Computed values

According to r2SCAN+rVV10, Li4AuI5 (R3m, no. 160) has an energy separation between the two highest valence bands of 0.00 eV. At the r2SCAN+rVV10 level, SrPtBr4 (I-4m2, no. 119) shows an energy separation between the two highest valence bands of 0.00 eV. At the r2SCAN meta-GGA level, Li10Zn4O9 (P4_2/nmc, no. 137) shows an energy separation between the two highest valence bands of 0.00 eV. According to r2SCAN meta-GGA, YTa3Se6 (P6_322, no. 182) has an energy separation between the two highest valence bands of 0.01 eV. At the r2SCAN meta-GGA level, Rb2Cd(CO3)2 (R-3m, no. 166) shows an energy separation between the two highest valence bands of 0.08 eV. At the r2SCAN meta-GGA level, CsPaMoO6 (Imma) shows an energy separation between the two highest valence bands of 0.00 eV. According to r2SCAN+rVV10, C14H12F12I2N2 (P-1, no. 2) has an energy separation between the two highest valence bands of 0.21 eV. At the r2SCAN+rVV10 level, Ba2HfTe4 (P2_1/m, no. 11) shows an energy separation between the two highest valence bands of 0.04 eV. According to r2SCAN meta-GGA, CrSi2 (Fddd) has an energy separation between the two highest valence bands of 1.95 eV. At the r2SCAN meta-GGA level, BaCuP (I4_1md, no. 109) shows an energy separation between the two highest valence bands of 0.35 eV. According to r2SCAN meta-GGA, K2Zn(SO4)2·6H2O (P21/c) has an energy separation between the two highest valence bands of 0.00 eV. According to r2SCAN+rVV10, C24H22O12P4Rb2 (P-1, no. 2) has an energy separation between the two highest valence bands of 0.14 eV. According to r2SCAN meta-GGA, Ba2V2O7 (P-1, no. 2) has an energy separation between the two highest valence bands of 0.06 eV. According to r2SCAN+rVV10, Na3SbTe3 (P2_13, no. 198) has an energy separation between the two highest valence bands of 0.00 eV.